DFT results

compound, symmetry, system, theory, lattice thermal conductivity [W/(m K)], isotopically pure lattice thermal conductivity [W/(m K)], lattice thermal conductivity in 100 nm grains [W/(m K)], lattice thermal diffusivity [mm²/s], isochoric heat capacity [MJ/(m³ K)], heat capacity weighted anharmonic linewidth percent of frequency
ZnFe(CO3)2, P-1, at 300 K, r2SCAN+U, 5.5, 5.5, 4.3, 2.0, 2.71, 2.0